Computed values

With DFT-PBEsol, we obtain for Ba2N [R-3m] a ξ0 (clean limit) of 150 nm, an electron–phonon coupling constant times mean square phonon energy of 258 meV², a relative spread of the superconducting gap Δk across the Fermi surface of 65 %, a clean-limit London penetration depth of 109 nm and an ω_log of 15.9 meV.
With r2SCAN+U, we obtain for PdF2-type NiF2 a maximum altermagnetic spin splitting of 0.15 eV, an avg. altermagnetic splitting ΔE_avg of 0.026 eV and an altermagnetic (AM) stabilisation energy ΔE = min(E_non-AM) − min(EAM) of 0.2 meV per magnetic atom.